1. HfReSi in P-62m: r2SCAN+rVV10 current spin polarisation (positive for majority spin) 0.0 %, RMS Fermi velocity v_F,rms 4.00 10⁵ m/s, minimum plasma frequency over all directions 1.81 eV, resistivity × mean free path (ρλ) 36.4 10⁻¹⁶ Ω m², resistivity × electron MFP, best axis 20.0 10⁻¹⁶ Ω m², highest ρλ among the transport axes 61.5 10⁻¹⁶ Ω m²
2. LaRh2Si in Cmcm: r2SCAN current spin polarisation (positive for majority spin) 0.0 %, minimum plasma frequency over all directions 2.45 eV, ħω_p (largest principal component) 3.75 eV, resistivity × mean free path (ρλ) 21.5 10⁻¹⁶ Ω m², resistivity × electron MFP, best axis 16.2 10⁻¹⁶ Ω m², highest ρλ among the transport axes 33.5 10⁻¹⁶ Ω m²
3. YIrAl in Pnma: r2SCAN current spin polarisation (positive for majority spin) 0.0 %, minimum plasma frequency over all directions 2.07 eV, ħω_p (largest principal component) 4.41 eV, resistivity × mean free path (ρλ) 17.1 10⁻¹⁶ Ω m², resistivity × electron MFP, best axis 10.9 10⁻¹⁶ Ω m², highest ρλ among the transport axes 46.9 10⁻¹⁶ Ω m²
4. ScNi4B in P6/mmm: r2SCAN current spin polarisation (positive for majority spin) 0.0 %, minimum plasma frequency over all directions 2.87 eV, ħω_p (largest principal component) 5.14 eV, resistivity × mean free path (ρλ) 14.2 10⁻¹⁶ Ω m², resistivity × electron MFP, best axis 8.2 10⁻¹⁶ Ω m², highest ρλ among the transport axes 22.5 10⁻¹⁶ Ω m²
5. LaTh2B2C3 in P2/m: r2SCAN+rVV10 current spin polarisation (positive for majority spin) 0.0 %, RMS Fermi velocity v_F,rms 3.20 10⁵ m/s, minimum plasma frequency over all directions 2.03 eV, resistivity × mean free path (ρλ) 19.6 10⁻¹⁶ Ω m², resistivity × electron MFP, best axis 15.7 10⁻¹⁶ Ω m², highest ρλ among the transport axes 35.9 10⁻¹⁶ Ω m²
6. La2NH in R-3m: r2SCAN current spin polarisation (positive for majority spin) 0.0 %
7. Ba3InN in C2/m: r2SCAN current spin polarisation (positive for majority spin) 0.0 %, minimum plasma frequency over all directions 0.75 eV, ħω_p (largest principal component) 2.07 eV, resistivity × mean free path (ρλ) 65.6 10⁻¹⁶ Ω m², resistivity × electron MFP, best axis 33.3 10⁻¹⁶ Ω m², highest ρλ among the transport axes 219.0 10⁻¹⁶ Ω m²
8. Nb2BN in Cmcm: r2SCAN current spin polarisation (positive for majority spin) 0.0 %, minimum plasma frequency over all directions 3.06 eV, ħω_p (largest principal component) 5.58 eV, resistivity × mean free path (ρλ) 14.8 10⁻¹⁶ Ω m², resistivity × electron MFP, best axis 11.3 10⁻¹⁶ Ω m², highest ρλ among the transport axes 28.3 10⁻¹⁶ Ω m²
9. Ba2BiSb2 in Immm: r2SCAN+rVV10 current spin polarisation (positive for majority spin) 0.0 %
10. YTh2Pd2 in R-3: r2SCAN current spin polarisation (positive for majority spin) -4 %, minimum plasma frequency over all directions 2.14 eV, ħω_p (largest principal component) 2.18 eV, resistivity × mean free path (ρλ) 23.7 10⁻¹⁶ Ω m², resistivity × electron MFP, best axis 23.6 10⁻¹⁶ Ω m², highest ρλ among the transport axes 23.7 10⁻¹⁶ Ω m²
11. antiperovskite SrPt3P: r2SCAN current spin polarisation (positive for majority spin) 0.0 %, minimum plasma frequency over all directions 3.45 eV, ħω_p (largest principal component) 4.04 eV, resistivity × mean free path (ρλ) 18.4 10⁻¹⁶ Ω m², resistivity × electron MFP, best axis 14.1 10⁻¹⁶ Ω m², highest ρλ among the transport axes 21.8 10⁻¹⁶ Ω m²
12. Th3Pt4 in I-43d: r2SCAN current spin polarisation (positive for majority spin) 0.0 %, minimum plasma frequency over all directions 3.12 eV, ħω_p (largest principal component) 3.12 eV, resistivity × mean free path (ρλ) 23.7 10⁻¹⁶ Ω m², resistivity × electron MFP, best axis 23.7 10⁻¹⁶ Ω m², highest ρλ among the transport axes 23.7 10⁻¹⁶ Ω m²
13. Mo3Al2C in P4132: r2SCAN current spin polarisation (positive for majority spin) 0.0 %, minimum plasma frequency over all directions 2.16 eV, ħω_p (largest principal component) 2.16 eV, resistivity × mean free path (ρλ) 23.9 10⁻¹⁶ Ω m², resistivity × electron MFP, best axis 23.9 10⁻¹⁶ Ω m², highest ρλ among the transport axes 23.9 10⁻¹⁶ Ω m²